Simulation summary

## SrPt$_4$P$_6$ (C2/c, #15)
r2SCAN results
position of the strongest infrared absorption band: 283 cm-1
intensity of the strongest infrared line: 337 km/mol
sum of IR intensities: 2032 km/mol
highest infrared-active longitudinal optical mode frequency: 463 cm-1

## Ba$_3$In$_2$WO$_9$ (Immm, #71)
r2SCAN results
position of the strongest infrared absorption band: 596 cm-1
intensity of the strongest infrared line: 1634 km/mol
sum of IR intensities: 15369 km/mol
highest infrared-active longitudinal optical mode frequency: 823 cm-1

## RbZr$_2$(PO$_4$)$_3$ (rubidium zirconium phosphate) (R$\bar{3}$c, #167)
r2SCAN results
position of the strongest infrared absorption band: 1001 cm-1
intensity of the strongest infrared line: 9067 km/mol
sum of IR intensities: 21531 km/mol
highest infrared-active longitudinal optical mode frequency: 1217 cm-1

## P$_4$ON$_6$ (Pnnm, #58)
r2SCAN results
position of the strongest infrared absorption band: 1351 cm-1
intensity of the strongest infrared line: 3361 km/mol
sum of IR intensities: 17723 km/mol
highest infrared-active longitudinal optical mode frequency: 1498 cm-1

## CdGaSbS (R3m, #160)
r2SCAN+rVV10 and r2SCAN results
position of the strongest infrared absorption band: 307 cm-1
intensity of the strongest infrared line: 401 km/mol
sum of IR intensities: 1041 km/mol
highest infrared-active longitudinal optical mode frequency: 344 cm-1

## lisitsynite (KSi$_2$BO$_6$)
r2SCAN results
position of the strongest infrared absorption band: 1007 cm-1
intensity of the strongest infrared line: 1143 km/mol
sum of IR intensities: 7933 km/mol
highest infrared-active longitudinal optical mode frequency: 1175 cm-1

## NaMgAs (P4/nmm, #129)
r2SCAN results
position of the strongest infrared absorption band: 235 cm-1
intensity of the strongest infrared line: 417 km/mol
sum of IR intensities: 742 km/mol
highest infrared-active longitudinal optical mode frequency: 320 cm-1

## weberite Na$_2$NiCrF$_7$
r2SCAN+U and HSE06 results
position of the strongest infrared absorption band: 548 cm-1
intensity of the strongest infrared line: 525 km/mol
sum of IR intensities: 2516 km/mol
highest infrared-active longitudinal optical mode frequency: 646 cm-1

## 6H-BaTcO$_3$ (P6$_3$/mmc, #194)
r2SCAN and HSE06 results
position of the strongest infrared absorption band: 523 cm-1
intensity of the strongest infrared line: 2633 km/mol
sum of IR intensities: 6750 km/mol
highest infrared-active longitudinal optical mode frequency: 731 cm-1

## CsVBr$_3$ (P6$_3$/mmc, #194)
r2SCAN+U+rVV10 and HSE06 results
position of the strongest infrared absorption band: 210 cm-1
intensity of the strongest infrared line: 125 km/mol
sum of IR intensities: 308 km/mol
highest infrared-active longitudinal optical mode frequency: 256 cm-1

## SnGeSiO6 (P312)
r2SCAN results
position of the strongest infrared absorption band: 600 cm-1
intensity of the strongest infrared line: 3329 km/mol
sum of IR intensities: 7800 km/mol
highest infrared-active longitudinal optical mode frequency: 852 cm-1

## BiSbTe3 (R3m)
r2SCAN+rVV10 and r2SCAN results
position of the strongest infrared absorption band: 64 cm-1
intensity of the strongest infrared line: 3024 km/mol
sum of IR intensities: 3376 km/mol
highest infrared-active longitudinal optical mode frequency: 166 cm-1

## V$_2$MoSe$_4$S$_2$ (P3m1, #156)
r2SCAN+U+rVV10 and PBEsol+U results
position of the strongest infrared absorption band: 357 cm-1
intensity of the strongest infrared line: 45.8 km/mol
sum of IR intensities: 55.2 km/mol
highest infrared-active longitudinal optical mode frequency: 454 cm-1

## LaNiIrO$_6$ (P312, #149)
r2SCAN+U and HSE06 results
position of the strongest infrared absorption band: 468 cm-1
intensity of the strongest infrared line: 4704 km/mol
sum of IR intensities: 10061 km/mol
highest infrared-active longitudinal optical mode frequency: 699 cm-1

## CuRhGeS$_4$ (Imma, #74)
r2SCAN results
position of the strongest infrared absorption band: 257 cm-1
intensity of the strongest infrared line: 195 km/mol
sum of IR intensities: 1103 km/mol
highest infrared-active longitudinal optical mode frequency: 398 cm-1

## Hf$_3$O$_3$N$_2$ (Cmcm, #63)
r2SCAN results
position of the strongest infrared absorption band: 449 cm-1
intensity of the strongest infrared line: 4058 km/mol
sum of IR intensities: 11293 km/mol
highest infrared-active longitudinal optical mode frequency: 780 cm-1

## SrSnSi3O9 (P-6c2)
r2SCAN results
position of the strongest infrared absorption band: 965 cm-1
intensity of the strongest infrared line: 2700 km/mol
sum of IR intensities: 10001 km/mol
highest infrared-active longitudinal optical mode frequency: 1119 cm-1

## Bi$_2$GeO$_5$ (C2/c, #15)
r2SCAN results
position of the strongest infrared absorption band: 352 cm-1
intensity of the strongest infrared line: 744 km/mol
sum of IR intensities: 8074 km/mol
highest infrared-active longitudinal optical mode frequency: 804 cm-1

## La2Mo2O7 (Pnnm)
r2SCAN+U and HSE06 results
position of the strongest infrared absorption band: 592 cm-1
intensity of the strongest infrared line: 2660 km/mol
sum of IR intensities: 15011 km/mol
highest infrared-active longitudinal optical mode frequency: 801 cm-1

## SrCr$_2$SnO$_6$ (R3, #146)
r2SCAN+U and HSE06 results
position of the strongest infrared absorption band: 451 cm-1
intensity of the strongest infrared line: 2516 km/mol
sum of IR intensities: 8183 km/mol
highest infrared-active longitudinal optical mode frequency: 729 cm-1

## AgZnInTe$_3$ (Cm, #8)
r2SCAN+rVV10 and r2SCAN results
position of the strongest infrared absorption band: 172 cm-1
intensity of the strongest infrared line: 157 km/mol
sum of IR intensities: 707 km/mol
highest infrared-active longitudinal optical mode frequency: 200 cm-1

## In$_2$S$_3$ (diindium trisulfide) (R$\bar{3}$c, #167)
r2SCAN results
position of the strongest infrared absorption band: 242 cm-1
intensity of the strongest infrared line: 1226 km/mol
sum of IR intensities: 2678 km/mol
highest infrared-active longitudinal optical mode frequency: 321 cm-1

## Ca$_3$HfZr$_2$N$_6$ (C2/m, #12)
r2SCAN results
position of the strongest infrared absorption band: 244 cm-1
intensity of the strongest infrared line: 6631 km/mol
sum of IR intensities: 24665 km/mol
highest infrared-active longitudinal optical mode frequency: 615 cm-1